r2SCAN+rVV10 run on AgH4MoNSe4 (space group P1, no. 1) finished: minimum N–H interatomic distance = 1.02 Å, minimum Mo–Se interatomic distance = 2.33 Å, minimum Ag–Se interatomic distance = 2.60 Å
r2SCAN+rVV10 run on Br5CdCs2Li (space group Cmc21, no. 36) finished: minimum Li–Br interatomic distance = 2.43 Å, minimum Cd–Br interatomic distance = 2.66 Å, minimum Cs–Br interatomic distance = 3.49 Å
r2SCAN+rVV10 run on CsNbO4Tl2 (space group Pmn21, no. 31) finished: minimum Nb–O interatomic distance = 1.81 Å, minimum Tl–O interatomic distance = 2.48 Å, minimum Cs–O interatomic distance = 2.97 Å
r2SCAN+rVV10 run on Ba4I2SeSi (space group P2/m, no. 10) finished: minimum Ba–Si interatomic distance = 3.19 Å, minimum Ba–Se interatomic distance = 3.30 Å, minimum Ba–I interatomic distance = 3.63 Å
r2SCAN+U run on potassium manganese chloride (space group Pnma, no. 62) finished: minimum Mn–Cl interatomic distance = 2.43 Å, minimum K–Cl interatomic distance = 3.19 Å
r²SCAN run on CaFLiO6Ta2 (space group Imma, no. 74) finished: minimum Ta–O interatomic distance = 1.96 Å, minimum Li–F interatomic distance = 2.19 Å, minimum Ca–F interatomic distance = 2.29 Å
r²SCAN run on AgCoSe2 (space group R-3m) finished: minimum Co–Se interatomic distance = 2.37 Å, minimum Ag–Se interatomic distance = 2.50 Å
r²SCAN run on NbNi15Cu4 (space group P4/mmm) finished: minimum Ni–Cu interatomic distance = 2.46 Å, distance between nearest nickel atoms = 2.47 Å, minimum Nb–Ni interatomic distance = 2.51 Å
r²SCAN run on CN3Ti6 (space group P21/m, no. 11) finished: minimum Ti–N interatomic distance = 2.02 Å, minimum Ti–C interatomic distance = 2.16 Å
r²SCAN run on AlLa2Pd (space group P4/mmm, no. 123) finished: minimum La–Pd interatomic distance = 3.17 Å, minimum La–Al interatomic distance = 3.32 Å
r²SCAN run on alpha-sodium iridate finished: minimum Ir–O interatomic distance = 2.03 Å, minimum Na–O interatomic distance = 2.25 Å
r²SCAN run on Sr2Al7Ge (space group P4mm) finished: minimum Al–Ge interatomic distance = 2.56 Å, distance between nearest aluminum atoms = 2.64 Å, minimum Sr–Al interatomic distance = 3.41 Å
r2SCAN+rVV10 run on Mg2In2Te5 (space group P-3m1) finished: minimum In–Te interatomic distance = 2.71 Å, minimum Mg–Te interatomic distance = 2.89 Å
r2SCAN+rVV10 run on C15H13FN2S (space group P-1, no. 2) finished: minimum C–H interatomic distance = 1.08 Å, minimum C–N interatomic distance = 1.33 Å, minimum C–F interatomic distance = 1.35 Å, distance between nearest carbon atoms = 1.37 Å, minimum C–S interatomic distance = 1.73 Å
r²SCAN run on Ba3CaGa3 (space group P63/mmc, no. 194) finished: distance between nearest gallium atoms = 2.49 Å, minimum Ba–Ga interatomic distance = 3.34 Å, minimum Ca–Ga interatomic distance = 3.70 Å
r2SCAN+rVV10 run on Cd3Cl8Ga2 (space group C2/m, no. 12) finished: minimum Cd–Cl interatomic distance = 2.61 Å, minimum Ga–Cl interatomic distance = 2.72 Å
r2SCAN+U run on O20PuTh9 (space group P-1, no. 2) finished: minimum Pu–O interatomic distance = 2.37 Å, minimum Th–O interatomic distance = 2.41 Å
r²SCAN run on Ir3B2 (space group Imma) finished: minimum Ir–B interatomic distance = 2.06 Å
r²SCAN run on Ca2Cu4GeSn3 (space group P-4m2, no. 115) finished: minimum Cu–Sn interatomic distance = 2.54 Å, minimum Cu–Ge interatomic distance = 2.58 Å, minimum Ca–Sn interatomic distance = 3.31 Å
r²SCAN run on Pt4RhRu4 (space group I4/mmm, no. 139) finished: distance between nearest ruthenium atoms = 2.54 Å, distance between nearest platinum atoms = 2.70 Å, minimum Rh–Pt interatomic distance = 2.73 Å
r²SCAN run on NiRu2 (space group Cmcm, no. 63) finished: minimum Ni–Ru interatomic distance = 2.55 Å
r²SCAN run on Ge2Sc5 (space group C2/c, no. 15) finished: minimum Sc–Ge interatomic distance = 2.72 Å
r2SCAN+rVV10 run on GeSTe2Y4 (space group P2/m, no. 10) finished: minimum Y–Ge interatomic distance = 2.82 Å, minimum Y–S interatomic distance = 2.82 Å, minimum Y–Te interatomic distance = 3.10 Å
r²SCAN run on Hf4PdRu3 (space group Pmmm, no. 47) finished: minimum Hf–Ru interatomic distance = 2.77 Å, minimum Hf–Pd interatomic distance = 2.82 Å
r²SCAN run on Mg5Ag4In4 (space group I4/m) finished: minimum Mg–Ag interatomic distance = 2.75 Å, minimum Ag–In interatomic distance = 2.83 Å
r²SCAN run on Li2UGeSe4 (space group P2/m) finished: minimum U–Se interatomic distance = 2.78 Å, minimum Ge–Se interatomic distance = 2.82 Å, minimum Li–Se interatomic distance = 2.83 Å
r²SCAN run on CdBeSe2 (space group Pmc21) finished: minimum Be–Se interatomic distance = 2.23 Å, minimum Cd–Se interatomic distance = 2.63 Å
r²SCAN run on Al4Ir3La2Ni (space group P-4m2, no. 115) finished: minimum Ir–Al interatomic distance = 2.44 Å, minimum Ni–Al interatomic distance = 2.44 Å, minimum La–Ir interatomic distance = 3.24 Å
r²SCAN run on Ge4Ir3TiY2 (space group P-4m2, no. 115) finished: minimum Ir–Ge interatomic distance = 2.45 Å, minimum Ti–Ge interatomic distance = 2.59 Å, minimum Y–Ge interatomic distance = 3.11 Å
r²SCAN run on Al3La2Pd4 (space group Cmce, no. 64) finished: minimum Pd–Al interatomic distance = 2.59 Å, minimum La–Pd interatomic distance = 2.95 Å
r²SCAN run on Ac2CsLiO4 (space group Cmcm, no. 63) finished: minimum Li–O interatomic distance = 1.98 Å, minimum Ac–O interatomic distance = 2.41 Å, minimum Cs–O interatomic distance = 3.32 Å
r2SCAN+rVV10 run on F8InNaSn2 (space group P2/m, no. 10) finished: minimum In–F interatomic distance = 2.01 Å, minimum Sn–F interatomic distance = 2.08 Å, minimum Na–F interatomic distance = 2.32 Å